Computed values

| compound | space group | case | theory | remark | top zone-centre optical mode [cm⁻¹] |
|---|---|---|---|---|---|
| Zr₈NiPdGa₂ | P422, tetragonal | - | MACE-MPA-0 (machine-learned potential) | without LO-TO splitting | 189 |
| HfZrRh₂As₂ | P4̄m2, tetragonal | - | HSE06 | without LO-TO splitting | 240 |
| Cu₂Si | R3̄m, rhombohedral | - | PBEsol | without LO-TO splitting | 324 |
| Nb8Ag | I4/mmm | +1% biaxial strain in the (001) plane | PET-OMat-S (machine-learned potential) | without LO-TO splitting | 205 |
| Mg₂Hg₂S₃Te | Pmmm, orthorhombic | - | SevenNet-l3i5 (machine-learned potential) | without LO-TO splitting | 230 |
| RbTlI2O6 | Pm | - | SevenNet-l3i5 (machine-learned potential) | without LO-TO splitting | 751 |
| CsK4H5 | C2/m | -1.5% biaxial strain in the (001) plane | r2SCAN | without LO-TO splitting | 776 |
| Y₄Al₃N₇ | R3m, rhombohedral | - | r2SCAN | without LO-TO splitting | 686 |
| hexagonal trinickel nitride | - | - | r2SCAN | without LO-TO splitting | 623 |
| MoNi₃ | R3̄m, rhombohedral | - | EAM (force field) | without LO-TO splitting | 285 |
| SnPtS₂Te₂ | P2/m, monoclinic | -2.4% axial strain in the [100] direction | r2SCAN+D3(BJ) | without LO-TO splitting | 313 |
| La₂AgGa₃ | P3m1, trigonal | external pressure of 1.5 GPa | PBEsol | without LO-TO splitting | 192 |